{"compound": "Li2PmNpO6", "space_group": "R-3", "method": "r2SCAN meta-GGA", "hole mass (in the ab plane) [m_e]": 3.0, "hole mass (along c) [m_e]": 4.0}
{"compound": "SrTeSe2", "space_group": "Cmc21", "method": "r2SCAN+rVV10", "hole mass (along c) [m_e]": 0.71, "hole mass (along a) [m_e]": 1.1, "hole mass (along b) [m_e]": 1.8}
{"compound": "SrCa3N2Br2", "space_group": "Pm", "method": "r2SCAN meta-GGA", "hole mass (along b) [m_e]": 6.8, "hole mass (at 5° from a) [m_e]": 16, "hole mass (at 5° from the normal to the ab plane) [m_e]": 30}
{"compound": "Ra3Ti2S7", "space_group": "I4/mmm", "method": "r2SCAN+rVV10", "hole mass (in the ab plane) [m_e]": 0.57, "hole mass (along c) [m_e]": 15}
{"compound": "rubidium tetraborate (Rb2B4O7)", "space_group": "P-1", "method": "r2SCAN meta-GGA", "hole mass (at 17° from [1−10]) [m_e]": 6.9, "hole mass (at 6° from [110]) [m_e]": 19}
{"compound": "CuScSnS3", "space_group": "P21/m", "method": "r2SCAN meta-GGA", "hole mass (along b) [m_e]": 1.1, "hole mass (at 2° from [101]) [m_e]": 6.8, "hole mass (at 5° from [10−1]) [m_e]": 18}
{"compound": "NaAgAs2O6", "space_group": "C2/c", "method": "r2SCAN meta-GGA", "hole mass (at 12° from [10−1]) [m_e]": 4.6, "hole mass (at 27° from [101]) [m_e]": 9.8, "hole mass (along b) [m_e]": 45}
{"compound": "RbAg2Zn2Br7", "space_group": "R32", "method": "r2SCAN+rVV10", "hole mass (in the ab plane) [m_e]": 0.97}